lithium molybdate(IV) (Li2MoO3) (space group No. 12) by harmonic phonons (r2SCAN+U, with PBEsol+U's Born charges) -> phonon heat capacity at 298 K in the harmonic approximation (r2SCAN+U) 114.6 J/(mol K)